formula	symmetry	method	result
wurtzite gallium mononitride	P6₃mc	rVV10	conventional cell volume 47.70 Å³; number of formula units Z 2; volume per atom 11.93 Å³
orthorhombic Mo₃ReSe₈	Pmm2	PBE+D3(BJ)	conventional cell volume (Z = 1) 234.6 Å³
ZrZn2Sb	I-4m2	DFT-r2SCAN	conventional cell volume 148.5 Å³; number of atoms in the cell 8
Ga2NP	P3m1	MACE-MPA-0 (machine-learned potential)	conventional cell volume 64.40 Å³; number of atoms in the cell 4
gamma-indium sesquiselenide	-	r2SCAN+rVV10	conventional cell volume 866.4 Å³; number of atoms in the cell 30; volume per atom 28.88 Å³
rhombohedral YNi₂CuGa₄	R3̄m	DFT-r2SCAN	conventional cell volume (hexagonal axes, 24 atoms) 367.0 Å³; volume per atom 15.29 Å³
MgGa2GeN4	I-42m	PET-OMat-S (machine-learned potential)	conventional cell volume 190.4 Å³; number of formula units Z 2
monoclinic Ba₃Zn₂P₄	C2/m	vdW-DF-C09	conventional cell volume 452.1 Å³; number of formula units Z 2
monoclinic LaY₂AcSe₄	P2/m	r2SCAN+rVV10	conventional cell volume 211.8 Å³; number of formula units Z 1
K3SrNb4O12	Im-3m	DFT-r2SCAN	conventional cell volume 514.0 Å³; number of atoms in the cell 40
trigonal InGa₅As₆	P3m1	MACE-MPA-0+D3(BJ) (machine-learned potential)	conventional cell volume (12 atoms) 285.5 Å³
hexagonal Al₃As₂Sb	P6₃mc	DFT-PBEsol	conventional cell volume 298.2 Å³; number of atoms in the cell 12